Calculated properties

* Fe4Ir2AlSi (P-4m2): r2SCAN L* 82, CIELAB a* (+ red, − green) -2, b* 12, CIELAB chroma C* 12
* tetragonal KMg4Bi3 (P4/mmm): r2SCAN+rVV10 closest Mg–Bi contact distance 2.89 Å, closest K–Bi contact distance 3.93 Å
* tetragonal MgSc2In (P4/mmm): PBEsol (remark: without LO-TO splitting) highest-frequency Γ mode without LO–TO splitting 267 cm-1
* monoclinic VNbO4 (C2/c): HSE06 calculated highest occupied to lowest unoccupied eigenvalue gap 1.772 eV, highest spin moment of any atom 1.597 Bohr magnetons
* Hf3CP2 (P-3m1): r2SCAN L* 65, CIELAB a* (+ red, − green) 3, b* -3, CIELAB chroma C* 4
* rhombohedral Ba6IrPdAg2 (R3): r2SCAN K_0 21 GPa
* tetragonal TiTa2W3 (P4/mmm): r2SCAN volume 16.5 Å^3/atom
* Ru4AuGa5 (P4/mmm): r2SCAN (remark: metallic, and in good metals electrons carry most of the heat) B/G 2.93, longitudinal wave speed c_L 5.02 km s⁻¹, v_t 2.43 km s⁻¹, average speed of sound 2.73 km s⁻¹, T_D 337 K, κ_L,min 0.94 W m⁻¹ K⁻¹
* cubic ZrVNi4 (F-43m), (100)-oriented surface: r2SCAN vacuum work function 4.27 eV
* triclinic RbCdSbBr3Cl3 (P1), uniaxial strain ε = -0.8% along [100]: PET-OMat-S+D3(BJ) (machine-learned potential) strain energy 0.101 meV per atom, stress along the uniaxial loading direction (positive for tension) -0.122 GPa
* monoclinic Tl5AmS4 (C2/m): r2SCAN+rVV10 degree of transport spin polarisation 100 %
* Ba8As5Se (I-4): r2SCAN+rVV10 Ba 5p orbital occupancy per atom 6.0, normalized first moment of the occupied Ba 5p projected density of states about E_F -12.95 eV, As 4s orbital occupancy per atom 1.8, normalized first moment of the occupied As 4s projected density of states about E_F -8.68 eV, As 4p orbital occupancy per atom 4.9, normalized first moment of the occupied As 4p projected density of states about E_F -0.69 eV
* orthorhombic KAuS5 (Ibam), chlorine substituting for sulfur (Cl(S)), 8j, frac. coords. 0.07 0.16 0: DD-RSH-CAM (+1/0) level relative to the valence band maximum 0.99 eV, (+1/0) level's depth below the conduction band minimum 2.28 eV, (0/-1) level relative to the valence band maximum 2.29 eV, (0/-1) level's depth below the conduction band minimum 0.98 eV
* triclinic Ga9As8N (P1): r2SCAN mass per unit volume 5.41 g/cm3, energy relative to the most stable decomposition products 85 meV per atom, atomization energy per atom 3.35 eV/atom
* cubic Y4GeP3 (Pm-3m): r2SCAN ε_2^inter(0.5 eV) 30, ε_2^inter(0.75 eV) 20, ε_2^inter(1 eV) 9.2, ε_2^inter(1.25 eV) 8.6, ε_2^inter(1.5 eV) 8.7, ε_2^inter(2 eV) 7.7
* rhombohedral MgGe2Te4 (R-3m), (0001)-oriented surface: r2SCAN+rVV10 γ_surf 0.18 J/m^2
* hexagonal BaAuZn (P6_3/mmc): r2SCAN zz component of the Ba electric-field-gradient tensor in its principal axis system -6.15 ×10²¹ V/m², electric field gradient asymmetry η at the barium nucleus 0.00, abs(C_Q) for Ba 35.1 MHz, highest zero-field quadrupole resonance frequency of the Ba nuclei 17.5 MHz, zz component of the Zn electric-field-gradient tensor in its principal axis system 8.18 ×10²¹ V/m², electric field gradient asymmetry η at the zinc nucleus 0.00
* GdO2 (C2/m): r2SCAN+rVV10 K_0 155 GPa
* Zn2O (Cmc21): r2SCAN magnetic moment per atom 0.00 μ_B/atom
* rhombohedral ScIn2Se4 (R-3m), free-standing 2D crystal, number of layers: 1: LDA cleavage energy 0.32 J/m^2
* GdLa3O (P4/mmm): PBEsol calculated band gap E_g 0.00 eV
* Cu2BS3 (Cmc21): r2SCAN abs(C_Q) for B 0.606 MHz, highest zero-field quadrupole resonance frequency of the B nuclei 0.320 MHz
* Ru2Si(010) (Pnma)/InAs(110) (F-43m) junction: r2SCAN+rVV10 shortest interatomic distance across the interface 2.38 Å, interface dipole potential step ΔV 0.710 eV
* SrGeWO6 (P312), (0001) surface, ending in half a plane of Sr over 3 O, from the bulk band edges: HSE06 surface ionization potential (IP) 5.60 eV